Computed values

Formula; Symmetry; Case; Method; Wavenumber below which vibrational modes carry 50% of the heat current [cm⁻¹]; Wavenumber below which vibrational modes carry 90% of the heat current [cm⁻¹]
InSiS3; P-31m; at 600 K; r²SCAN+rVV10; 37; 87
monoclinic Ba2VO(PO4)2; C2/c, #15; at 300 K; r²SCAN+U; 48; 396
Ta2Ru3Sn2; R3m; at 300 K; r2SCAN meta-GGA; 66; 149
MgPSeS2; C2/m; at 300 K; r²SCAN+rVV10; 47; 91
ZnAl2Te2Se2; C2; at 300 K; r²SCAN+rVV10; 39; 78
tetragonal iron(II) sulfide; -; at 300 K; r²SCAN+rVV10; 60; 131
trigonal calcium zinc nitride CaZn2N2; P-3m1, #164; at 300 K; r2SCAN meta-GGA; 77; 210
tetragonal barium aluminum telluride BaAl2Te4; P4/nbm, #125; at 300 K; r²SCAN+rVV10; 33; 295